DFT results

Task: estimate the DFT (r2SCAN) result for AgCo (space group #129) (on the lattice of CoPt).
Answer: calculated band gap 0.00 eV

In the lab, Al2Se3 (α) shows a band gap of 3.1 eV.
Task: estimate the evGW0@r²SCAN result for Al2Se3 (space group #109).
Answer: calculated band gap 4.24 eV